Simulation summary

Pb2HfTiO6 (space group Amm2) / MACE-MPA-0 (machine-learned potential) / cell volume V: 279.0 Å³ / number of formula units Z: 2 / volume per atom: 13.95 Å³
K3NaTe2O8 (space group P-3m1) / r²SCAN / cell volume V (14 atoms): 242.8 Å³ / volume per atom: 17.34 Å³
PrIr4B4 (space group P42/n) / GGA-PBE / cell volume V (18 atoms): 237.1 Å³
ZrTiW2Si2 (space group P4mm) / GGA-PBEsol / cell volume V: 96.95 Å³ / number of formula units Z: 1
CdZnNCl (space group Pmm2) / r²SCAN / cell volume V: 74.80 Å³ / number of formula units Z: 1
LiCaAlF6 (LiCAF) / SCAN / cell volume V: 205.7 Å³ / number of atoms in the cell: 18
cubic LaAlO3 (space group Pm-3m) / MACE-MPA-0 (machine-learned potential) / cell volume V (5 atoms): 55.51 Å³ / volume per atom: 11.10 Å³
TlGeTa2Te2 (space group P63/mmc) / r2SCAN+rVV10 / cell volume V (12 atoms): 301.4 Å³
YCuO3 (space group R-3c) / HSE / cell volume V (hexagonal axes, Z = 6): 317.8 Å³
Al6C3N2 (space group R-3m) / r2SCAN+rVV10 / cell volume V (hexagonal axes): 356.1 Å³ / number of atoms in the cell: 33 / volume per atom: 10.79 Å³
Ti2MoVSi4 (space group Pmmm) / GGA-PBEsol / cell volume V: 110.3 Å³ / number of atoms in the cell: 8 / volume per atom: 13.79 Å³
TiZn2Sb (space group P4/mmm) / BLYP / cell volume V (Z = 1): 75.80 Å³
YTiO3 (space group R3c) / r²SCAN / cell volume V (hexagonal axes): 357.1 Å³ / number of formula units Z: 6 / volume per atom: 11.90 Å³
La2Pd3P4 (space group P-4m2) / r²SCAN / cell volume V (Z = 1): 170.9 Å³
Pd3Mg2In (space group P-3m1) / r²SCAN / cell volume V (Z = 1): 97.98 Å³ / volume per atom: 16.33 Å³
Ac2Co15Br2 (space group P-3) / r²SCAN / cell volume V (Z = 1): 328.1 Å³
Tl2Zr3S6 (space group C2/m) / r²SCAN / cell volume V: 542.1 Å³ / number of atoms in the cell: 22
WTeO6 (space group P21) / GGA-PBE / cell volume V: 216.9 Å³ / number of atoms in the cell: 16
SrCa3FePtO8 (space group Amm2) / r²SCAN / cell volume V (28 atoms): 356.3 Å³ / volume per atom: 12.73 Å³
Sr2CaMgO4 (space group I-4m2) / rigid-ion Morse (force field) / cell volume V: 231.4 Å³ / number of formula units Z: 2
Co2Al2SiGe (space group Imma) / r²SCAN / cell volume V: 327.4 Å³ / number of formula units Z: 4
GaBSb2 (space group R3m) / r²SCAN / cell volume V (hexagonal axes, Z = 6): 559.9 Å³ / volume per atom: 23.33 Å³
KO (space group P-62m) / LAK / cell volume V (12 atoms): 214.9 Å³ / volume per atom: 17.90 Å³
Cd5SSe3Te (space group R3m) / PET-OMat-S (machine-learned potential) / cell volume V (hexagonal axes, 30 atoms): 723.5 Å³